Simulation summary

According to WC, RuZr intermetallic in R-3m, No. 166 has a density of states within about 0.4 eV of the Fermi level of 0.385 states/eV per atom.
At the DFT-LDA level, the Zr(Y) defect (site 2 of 2) in yttrium tin telluride Y3SnTe2 in C2/m, No. 12 (1 in 15) shows a density of states within about 0.4 eV of the Fermi level of 0.396 states/eV per atom.